- Na₃Li₃Te₂F₂ (R-3m, No. 166): HSE06+D3 unit cell volume (hexagonal axes) 488.4 Å³, number of formula units Z 3
- TiMoC (P3m1, No. 156): PBE volume of the unit cell (Z = 1) 37.95 Å³
- V₄AuSiC₂ (P-6m2, No. 187): SevenNet-l3i5 (machine-learned potential) cell volume V 95.75 Å³, number of formula units Z 1, volume per atom 11.97 Å³
- Ag₂BaSe₂ (P-3m1, No. 164): r2SCAN+rVV10 cell volume V 130.9 Å³, number of formula units Z 1, volume per atom 26.18 Å³
- Cu2PdTe6 (P21/c): r2SCAN+rVV10 cell volume V (36 atoms) 867.6 Å³
- Sr₄Hf₂ZrTiO₁₂ (P4/m, No. 83): PBE conventional cell volume 272.0 Å³, number of formula units Z 1, volume per atom 13.60 Å³
- V4InZnC2 (P-6m2): r2SCAN cell volume (Z = 1) 100.2 Å³
- Hg₇Se₂Te₅ (R3m, No. 160): Stillinger-Weber (force field) cell volume V (hexagonal axes, 42 atoms) 1346 Å³
- ZrTa₃W₈ (P3m1, No. 156): r2SCAN cell volume V (Z = 1) 211.4 Å³, volume per atom 17.62 Å³
- CsBiO₂ (C2/c, No. 15): r2SCAN volume of the conventional unit cell 393.0 Å³, number of atoms in the cell 16, volume per atom 24.56 Å³
- VAgGa (P4/nmm, No. 129): PBEsol volume of the conventional unit cell (Z = 2) 88.76 Å³
- AuInO2 (P63/mmc): PBE unit-cell volume 122.8 Å³, number of formula units Z 2, volume per atom 15.35 Å³
- Ta₂NbW₅ (I4/mmm, No. 139): r2SCAN unit-cell volume (16 atoms) 264.6 Å³
- NiMn2PtO6 (Cmmm): r2SCAN+U unit cell volume (20 atoms) 205.8 Å³
- HgBe₃S₂Se₂ (Pmm2, No. 25): r2SCAN volume of the unit cell (8 atoms) 146.4 Å³
- Nb₃Sn (P4/mmm, No. 123): r2SCAN cell volume V 311.8 Å³, number of formula units Z 4
- La₃Sn₄ (Cmcm, No. 63): r2SCAN cell volume V 877.5 Å³, number of formula units Z 4, volume per atom 31.34 Å³
- Ga₁₅TiSn₇IrO₄₀ (P1, No. 1): r2SCANh cell volume 760.3 Å³, number of atoms in the cell 64
- lucabindiite (KAs₄O₆Cl): PBE unit-cell volume 227.5 Å³, number of formula units Z 1, volume per atom 18.96 Å³
- Sc₃Cu₄Ga₄ (Immm, No. 71): r2SCAN conventional cell volume (22 atoms) 352.4 Å³
- Al₂InGaTeSeS₂ (Pm, No. 6): PBEsol unit cell volume 215.1 Å³, number of formula units Z 1
- Ag3GaSiO5 (Pna21): r2SCAN unit cell volume (Z = 4) 541.2 Å³, volume per atom 13.53 Å³
- LaAgTe (P4/nmm, No. 129): PBEsol unit cell volume 169.1 Å³, number of atoms in the cell 6, volume per atom 28.18 Å³
- Mg3RuPd2InGe2 (Amm2): HISS conventional cell volume (Z = 2) 299.9 Å³